| crystal | symmetry | method | result |
|---|---|---|---|
| UAc2Na3Se6 | C2/m | r2SCAN+rVV10 | magnetisation 0.10 T |
| CsAsH | C2/m | HSE06 hybrid DFT | computed band gap 1.23 eV |